Computed values

formula & symmetry & case & method & formation energy with Fermi level at valence band top (charge +3) [eV] & formation energy with Fermi level at valence band top (charge +1) [eV] & formation energy with Fermi level at valence band top (charge -3) [eV] \\
\hline
ScAl₃C₃ & P6₃/mmc, no. 194 & point defect Vac_Al, defect at 4f (1/3, 2/3, 0.63), optimal synthesis conditions for its formation & r2SCAN with HSE06 band edges & 3.35 & 4.68 & 4.59 \\